At the PBE level, AuZn3 in Pm-3m, no. 221 shows a unit cell volume (4 atoms) of 61.92 Å³. At the r2SCAN+SOC level, Ti2O in Pnnm shows a unit cell volume (Z = 2) of 72.26 Å³. According to SevenNet-l3i5+D3(BJ) (machine-learned potential), Ca2AlTaO6 in P4/mmm has a unit cell volume of 116.5 Å³ and a number of formula units Z of 1. According to r²SCAN, B2Ba2MgS6 in C2/m, no. 12 has a unit cell volume (22 atoms) of 499.1 Å³ and a volume per atom of 22.68 Å³. According to r2SCAN+rVV10, GeP2Si in P3m1, no. 156 has a unit cell volume of 93.07 Å³ and a number of formula units Z of 1. According to SOGGA11, GeHfO6Sn in P312, no. 149 has a unit cell volume of 102.7 Å³ and a number of atoms in the cell of 9. According to PET-OMAD-S (machine-learned potential), rock-salt lithium bromide in Fm-3m, no. 225 has a unit cell volume (8 atoms) of 158.4 Å³ and a volume per atom of 19.80 Å³. According to LDA, TaMnCoAl in F-43m has a unit cell volume (16 atoms) of 198.2 Å³ and a volume per atom of 12.39 Å³. At the r²SCAN level, B20Mg3 in R3m, no. 160 shows a unit cell volume (hexagonal axes) of 593.4 Å³, a number of atoms in the cell of 69 and a volume per atom of 8.600 Å³. At the SCAN+rVV10 level, GeMg2O8Zn4 in I4/mmm, no. 139 shows a unit cell volume (30 atoms) of 300.0 Å³. According to SCAN, Hf5N6Zr in C2/m, no. 12 has a unit cell volume (Z = 2) of 274.9 Å³. At the PET-OMAD-S (machine-learned potential) level, C2TiV in R-3m, no. 166 shows a unit cell volume (hexagonal axes, Z = 3) of 110.9 Å³. According to r²SCAN, As3Ga6PSb2 in P-4m2, no. 115 has a unit cell volume (12 atoms) of 290.8 Å³ and a volume per atom of 24.23 Å³. According to B3LYP, orthorhombic lanthanum scandate in Pnma, no. 62 has a unit cell volume of 272.6 Å³, a number of atoms in the cell of 20 and a volume per atom of 13.63 Å³. At the PBEsol level, AgNiP in P-6m2, no. 187 shows a unit cell volume (Z = 1) of 42.64 Å³. According to PBEsol, NTi3 in R-3c, no. 167 has a unit cell volume (hexagonal axes, Z = 6) of 322.2 Å³ and a volume per atom of 13.43 Å³.